DFT results

We ran r²SCAN on YNbFe2 in P4/mmm and found that its magnetization M is 0.00 Bohr magnetons per atom.
We ran r²SCAN on MgInAlTe4 in I-4 and found that its magnetization M is 0.00 Bohr magnetons per atom.
When Hg8Cd7MoTe8S8 in P1 is calculated with r2SCAN+rVV10, the magnetization M is 0.06 Bohr magnetons per atom.
We ran r2SCAN+rVV10 on NaUSn2S6 in R3 and found that its magnetization M is 0.10 Bohr magnetons per atom.